[WC] O8 P1 Sb1 Sr1 Zr1 (Cm, No. 8), on the lattice of SrZrSbAsO8: computed direct gap E_g,dir = 3.061 eV
[MN15] KGaC2O6 (R-3): computed direct gap E_g,dir = 8.999 eV, median optical transition energy E_med = 17.38 eV
[DFT (LDA)] Cl5 F3 Pd2 (Cm, No. 8) (remark: doubtful: the gap is so narrow that the bands may be crossed or inverted): computed direct gap E_g,dir = 0.105 eV
[DFT-HSE06] In2 Li1 Sb1 Te2 (I-4m2, No. 119), +0.75% biaxial strain in the (110) plane: computed direct gap E_g,dir = 1.076 eV, E(ε) − E(0) = 0.462 meV/atom, average in-plane stress (σ_xx + σ_yy)/2 (tensile > 0) = 0.291 GPa
[DFT-HSE06] LiSnGaF6 (P312): computed direct gap E_g,dir = 5.418 eV, hole effective mass (harmonic mean over directions) = 1.040 m_0
[DFT-PBEsol] thallium antimony ditelluride (TlSbTe2) (R3m, No. 160) (remark: doubtful: the gap is so narrow that the bands may be crossed or inverted): computed direct gap E_g,dir = 0.142 eV
[GW (G0W0 from HSE06)] Ag1 In1 S1 Te1 (I212121, No. 24): computed direct gap E_g,dir = 1.330 eV
[vdW-DF3-opt1] Sc2YGaN4 (scandium yttrium gallium nitride) (R3m, No. 160): computed direct gap E_g,dir = 1.450 eV
[CAM-B3LYP] CaAl2As2 (calcium aluminum arsenide) (R-3m, No. 166), +3.6% shear strain between [1-100] and [11-20]: computed direct gap E_g,dir = 4.058 eV
[SOGGA] Ca1 Cs1 F1 H2 (P4/mmm, No. 123): computed direct gap E_g,dir = 2.700 eV
[DFT (LDA)] Na2In2TeSe3 (C2), on the lattice of Ag2In2TeSe3: computed direct gap E_g,dir = 1.369 eV
[DD-r²SCANH] trirutile zinc tantalate, -1.5% uniaxial strain along [001]: computed direct gap E_g,dir = 5.052 eV [expt.: unstrained ZnTa2O6 (Pbcn): band gap 4.36 eV]
[DFT-HSE06] Pb5 Se5 Te1 Zn1 (P3, No. 143): computed direct gap E_g,dir = 1.580 eV
[DFT-HSE06] LiYTi2O6 (R3): computed direct gap E_g,dir = 4.872 eV
[TM] BaAuN (C2/c) (remark: doubtful: the gap is so narrow that the bands may be crossed or inverted): computed direct gap E_g,dir = 0.028 eV
[TPSSh] C22H17N (C2), at 4 GPa: computed direct gap E_g,dir = 3.428 eV
[DFT (LDA)] Hg3 Se1 Te2 (C2, No. 5): computed direct gap E_g,dir = 0.469 eV
[DFT-HSE06] Na1 Sb1 Se2 (R3m, No. 160): computed direct gap E_g,dir = 1.421 eV [expt.: Na1 Sb1 Se2 (Fm-3m): band gap 1.3 eV (298 K, approximate)]
[PBEsol+D3] KNa4Cl5 (potassium sodium chloride) (Immm, No. 71): computed direct gap E_g,dir = 4.727 eV
[WC] Na2AgF3 (Immm): computed direct gap E_g,dir = 2.034 eV
[DFT-PBEsol] InAl3P2As2 (Pmm2): computed direct gap E_g,dir = 1.257 eV
[DFT-r2SCAN] Cl1 Na3 O4 Te1 (P-43m, No. 215): computed direct gap E_g,dir = 3.664 eV
[DD-r²SCANH] F6 N1 O2 Sb1 (Cmmm, No. 65), at 2 GPa: computed direct gap E_g,dir = 9.874 eV, median optical transition energy E_med = 18.55 eV
[DSH] Ba1 I1 Sb1 Sr1 (R3m, No. 160): computed direct gap E_g,dir = 2.319 eV